Calculated properties

crystal, space group, theory, result
LuAuO2, "R-3m, rhombohedral", PBE, "volume of the conventional unit cell (hexagonal axes, Z = 3) 192.8 Å³"
HfSnSi2O8, "I-4m2, tetragonal", HSE06, unit-cell volume (Z = 2) 254.9 Å³; volume per atom 10.62 Å³
ordered Cs0.75Na0.25S, "Immm, orthorhombic", SevenNet-l3i5 (machine-learned potential), unit cell volume (16 atoms) 590.3 Å³
RuCuAl2, "Fm-3m, cubic", r2SCAN, unit cell volume 209.1 Å³; number of formula units Z 4
AgHCO3, "P-1, triclinic", r2SCAN+D4, unit cell volume (12 atoms) 126.6 Å³
AgRbLi2Te2, "P4mm, tetragonal", vdW-DF, unit cell volume 189.0 Å³; number of formula units Z 1; volume per atom 31.50 Å³
K4Si23, Pm-3n, PBE+D3, unit cell volume 1071 Å³; number of atoms in the cell 54
Sr(PF6)F, "P-1, triclinic", r2SCAN, cell volume (18 atoms) 234.7 Å³; volume per atom 13.04 Å³
NaIn3, Fm-3m, PET-OMat-S (machine-learned potential), unit cell volume 429.1 Å³; number of atoms in the cell 16
Ti5Mo4Al, P4/mmm, MACE-MPA-0 (machine-learned potential), unit cell volume 160.4 Å³; number of atoms in the cell 10
NaNO3, "Pnma, orthorhombic", r2SCAN+rVV10, cell volume 230.2 Å³; number of formula units Z 4
Hf18Sn5SbO48, "P2, monoclinic", r2SCAN, conventional cell volume (Z = 2) 1758 Å³
Y2Sc5N7, "R-3m, rhombohedral", PBEsol, conventional cell volume (hexagonal axes) 506.3 Å³; number of atoms in the cell 42
Nb4P5, "I4/m, tetragonal", PBEsol, cell volume V (18 atoms) 297.2 Å³
rocksalt TiN, -, GFN1-xTB (tight binding), volume of the unit cell 73.32 Å³; number of formula units Z 4
K2SCl6, "Fm-3m, cubic", vdW-DF-C09, conventional cell volume (36 atoms) 846.9 Å³; volume per atom 23.52 Å³